DFT results

With PET-OMAD-S (machine-learned potential), we obtain for F1 I1 Pb1 (#129) (remark: without LO-TO splitting) a highest phonon wavenumber at q = 0 (without LO–TO splitting) of 253 cm^-1.